Compound, Space group, Method, Result
triclinic GeMnO5Pr, P-1, r2SCAN+U, max. spin moment in a sphere (excl. 4f moments) 3.31 Bohr magnetons
ErCoSn, Pnma, r2SCAN, "max. spin moment in a sphere (excl. 4f moments) 1.57 Bohr magnetons; mean spin splitting ⟨ΔEs⟩ of the filled bands (topmost 1 eV) 0.044 eV; average spin splitting within 1 eV above the conduction band minimum 0.063 eV; altermagnetic stabilisation energy, min E_other − min EAM 8.3 meV per magnetic atom"